HfMnCoRh (space group F-43m) | r2SCAN | unit cell volume (Z = 4) 237.6 Å³ | volume per atom 14.85 Å³
Al5P3BiSb (space group R3m) | SOGGA | volume of the unit cell (hexagonal axes, 30 atoms) 714.0 Å³
ZrFeIrIn (space group F-43m) | r2SCAN | volume of the conventional unit cell 259.3 Å³ | number of atoms in the cell 16 | volume per atom 16.21 Å³
TiCl3 (space group C2/m) | r²SCAN+U+rVV10 | unit cell volume 378.1 Å³ | number of formula units Z 4